DFT results

r2SCAN+U gives CoAgCaF6 (Pmmm) a net magnetic moment of 0.00 μB/formula unit. r2SCAN gives Cr2Ge (P-3m1) a net magnetic moment of 0.00 μB/formula unit. r2SCAN gives PtCo4Fe3 (I4/mmm) (remark: another spin order may be lower) a net magnetic moment of 15.88 μB/formula unit. r2SCAN+rVV10 gives Cu2ZrTeI4 (I4/m) a net magnetic moment of 0.00 μB/formula unit. r2SCAN+rVV10 predicts that As2Te2Se (P21/c) has a net magnetic moment of 0.00 μB/formula unit. r2SCAN predicts that TiScN (Pnma) has a net magnetic moment of 0.00 μB/formula unit. r2SCAN+rVV10 predicts that Nb4Cu3S8 (P2/m) has a net magnetic moment of 0.00 μB/formula unit. r2SCAN gives La4C (Pm-3m) a net magnetic moment of 1.9 μB/formula unit. r2SCAN+D4 gives ZrGeTe4 (Cmc21) a net magnetic moment of 0.00 μB/formula unit. r2SCAN+U gives WNiLaNaO6 (P21/m) (remark: the magnetic order is undecided) a net magnetic moment of 0.00 μB/formula unit. AM05 predicts that Co6NbTi (P-6m2) has a net magnetic moment of 0.00 μB/formula unit. r2SCAN gives PbSeO3 (P21/m) a net magnetic moment of 0.00 μB/formula unit. r2SCAN+U+rVV10 predicts that AgCu2Br6 (C2/c) has a net magnetic moment of 1.00 μB/formula unit. PBEsol predicts that MoReTe4 (P-6m2) has a net magnetic moment of 0.43 μB/formula unit. r2SCAN+rVV10 predicts that ZnMgAs2 (P21/c) has a net magnetic moment of 0.00 μB/formula unit. r2SCAN+rVV10 gives In4Te7Se3 (Pm) a net magnetic moment of 0.00 μB/formula unit. LDA predicts that Mn2Gd (F-43m) (remark: not the ground state) has a net magnetic moment of 0.71 μB/formula unit. r2SCAN gives HfCdPbCaO6 (R3) a net magnetic moment of 0.00 μB/formula unit. r2SCAN predicts that Ni2Fe3MnGe2 (Fmmm) (remark: another spin order may be lower) has a net magnetic moment of 11.13 μB/formula unit. RPBE gives TaFeCaPbO6 (F-43m) (remark: another spin order may be lower) a net magnetic moment of 4.96 μB/formula unit. optB86b-vdW gives Co7Mo (P-6m2) (remark: another spin order may be lower) a net magnetic moment of 6.74 μB/formula unit. r2SCAN predicts that NbIO6 (R-3) has a net magnetic moment of 0.00 μB/formula unit. PBEsol gives Co3Pd2 (I4/mmm) a net magnetic moment of 5.92 μB/formula unit. r2SCAN+rVV10 predicts that TiBaS3 (P63mc) has a net magnetic moment of 0.00 μB/formula unit.